Computed values

crystal	space group	method	static dielectric constant κ
AgF5MgPb	#60	r2SCAN	24.1